Computed values

DFT-r2SCAN gives a random alloy of Co2MnSi0.5Sn0.5 (Fm-3m) a mean abs. μ_spin in Co spheres of 1.05 Bohr magnetons, a mean abs. μ_spin in Mn spheres of 3.19 Bohr magnetons, a mean abs. μ_spin in Si spheres of 0.07 Bohr magnetons and a mean abs. μ_spin in Sn spheres of 0.05 Bohr magnetons.
r2SCAN+U gives a randomly substituted solid solution of Sr₃V₁.₅Ti₀.₅O₇ (I4/mmm) a mean abs. μ_spin in V spheres of 0.73 Bohr magnetons.